DFT results

Compound & Space group & Functional & Energy of adsorption of CO from the D4-corrected HSE06 hybrid functional [eV] \\
\hline
GaInSeS(0001) surface & P$\bar{3}$m1, no. 164 & the study of adsorption in HSE06+D4 (starting from r²SCAN's structures) & -0.11 \\